CuGa₂RhS₅ (Cm) was studied in r²SCAN+rVV10, where its unit cell volume (Z = 6) equals 1014 Å³. Cu (Fm3̄m) was studied in MACE-MPA-0 (machine-learned potential), where its unit cell volume (4 atoms) equals 48.22 Å³ and its volume per atom equals 12.06 Å³. Within r2SCAN meta-GGA, V2RhC (R-3m) is found to have a unit cell volume (hexagonal axes) of 136.6 Å³ and a number of formula units Z of 3. Within PET-OMAD-S (machine-learned potential), CaWAs₃ (C2/m) is found to have a unit cell volume (20 atoms) of 488.9 Å³ and a volume per atom of 24.45 Å³. Within MACE-MPA-0 (machine-learned potential), PtNi3Al6 (P3m1) is found to have a unit cell volume of 144.9 Å³ and a number of atoms in the cell of 10. BiCuSO (P4/nmm) was studied in DFT-LDA, where its unit cell volume (8 atoms) equals 122.1 Å³. Na2NiO2 (Immm) was studied in GGA-PBE, where its unit cell volume (10 atoms) equals 126.5 Å³ and its volume per atom equals 12.65 Å³. Within r²SCAN+D4, LiGaCl₄ (P2₁/c) is found to have a unit cell volume of 570.2 Å³, a number of formula units Z of 4 and a volume per atom of 23.76 Å³.